Simulation summary

DFT-r2SCAN run on In5GaAs6 (P31m) finished: unit cell volume = 329.4 Å³, number of formula units Z = 1
DFT-PBE run on hexagonal Nb4SnB4S (P-6m2) finished: conventional cell volume (Z = 1) = 127.7 Å³
rVV10 run on NbMn2S6 (C2/m) finished: unit-cell volume (Z = 2) = 336.0 Å³, volume per atom = 18.67 Å³
MACE-MPA-0 (machine-learned potential) run on tetragonal ordered Cd0.2Hg0.8Se (I-4) finished: unit-cell volume (20 atoms) = 619.0 Å³, volume per atom = 30.95 Å³
DFT-r2SCAN run on monoclinic PtGe13Si17P (Pm) finished: conventional cell volume (Z = 1) = 670.4 Å³
DFT-r2SCAN run on Ga2HfO5 (P2/m) finished: volume of the unit cell = 762.2 Å³, number of atoms in the cell = 64
MACE-MPA-0 (machine-learned potential) run on rhombohedral Sb4SiSe2S6 (R3m) finished: unit cell volume (hexagonal axes, Z = 3) = 1082 Å³, volume per atom = 27.74 Å³
PBE+D3(BJ) run on monoclinic Hf2P3I3 (Pm) finished: volume of the unit cell = 232.0 Å³, number of atoms in the cell = 8
DFT-PBEsol run on orthorhombic In2NAs (Pmc21) finished: conventional cell volume = 168.1 Å³, number of atoms in the cell = 8, volume per atom = 21.01 Å³
DFT-PBEsol run on BaZnO2 (P4/nmm) finished: unit cell volume = 118.6 Å³, number of formula units Z = 2
HSEsol run on rhombohedral In3GaP3As (R3m) finished: cell volume (hexagonal axes) = 584.4 Å³, number of formula units Z = 3
MACE-MPA-0 (machine-learned potential) run on tetragonal intermetallic CrCoPd2 (P4/mmm) finished: unit cell volume (Z = 1) = 56.07 Å³
r2SCAN+rVV10 run on monoclinic YAgTe2 (yttrium silver telluride) (C2) finished: unit cell volume (16 atoms) = 463.5 Å³, volume per atom = 28.97 Å³
DFT-PBEsol run on orthorhombic ordered In0.5Al0.5 (Pmmn) finished: unit-cell volume = 88.86 Å³, number of atoms in the cell = 4
DFT-r2SCAN run on hexagonal HfO (hafnium oxide) (P-62m) finished: unit cell volume = 74.64 Å³, number of atoms in the cell = 6
CHGNet 0.3.0 (machine-learned potential) run on defect chalcopyrite CdAl2Te4 (I-4) finished: unit-cell volume = 482.3 Å³, number of atoms in the cell = 14
PET-OMAD-S (machine-learned potential) run on Cu3Au-type Ag3Au finished: unit cell volume = 66.59 Å³, number of formula units Z = 1
PET-OMat-S (machine-learned potential) run on tetragonal intermetallic Fe2PtNi (I-4m2) finished: unit cell volume = 101.5 Å³, number of atoms in the cell = 8, volume per atom = 12.68 Å³
DFT-PBEsol run on trigonal SnGeSi2O8 (P3) finished: cell volume = 218.5 Å³, number of formula units Z = 1
DFT-r2SCAN run on tetragonal Cu2GaBO4 (I-4) finished: cell volume V = 156.2 Å³, number of atoms in the cell = 16, volume per atom = 9.760 Å³
DFT-PBEsol run on monoclinic LiNbO3 (lithium niobium oxide) (C2/m) finished: unit cell volume (Z = 4) = 237.9 Å³
PET-OMat-S+D3(BJ) (machine-learned potential) run on InGaAl2P4 (R3m) finished: unit cell volume (hexagonal axes) = 1030 Å³, number of formula units Z = 6
HSEsol run on hcp Ag (P63/mmc) finished: unit cell volume = 33.87 Å³, number of atoms in the cell = 2
PET-OMat-S (machine-learned potential) run on PdNi3 (Pmmm) finished: conventional cell volume (4 atoms) = 48.03 Å³, volume per atom = 12.01 Å³
DFT-PBE run on cubic V3Co3B (vanadium cobalt boride) (Fd-3m) finished: volume of the conventional unit cell (112 atoms) = 1261 Å³
optB88-vdW run on triclinic C5H3ClN2O2 (P1) finished: unit-cell volume = 140.6 Å³, number of atoms in the cell = 13
DFT (LDA) run on cubic intermetallic WMoNiAl (F-43m) finished: conventional cell volume (16 atoms) = 220.0 Å³, volume per atom = 13.75 Å³
DFT-PBEsol run on rhombohedral BeHgS2 (beryllium mercury sulfide) (R3m) finished: unit-cell volume (hexagonal axes) = 231.3 Å³, number of atoms in the cell = 12
GFN1-xTB (tight binding) run on GaAs (gallium arsenide) finished: cell volume (8 atoms) = 192.7 Å³
DFT-r2SCAN run on Gd2Co17 (R-3m) finished: unit cell volume (hexagonal axes) = 721.1 Å³, number of atoms in the cell = 57, volume per atom = 12.65 Å³
DFT-r2SCAN run on cubic NpF4 (neptunium fluoride) (Pm-3m) finished: cell volume V = 253.4 Å³, number of atoms in the cell = 15, volume per atom = 16.89 Å³
DFT-PBEsol run on trigonal intermetallic Rh4CoAl3 (P3m1) finished: cell volume (8 atoms) = 106.2 Å³, volume per atom = 13.27 Å³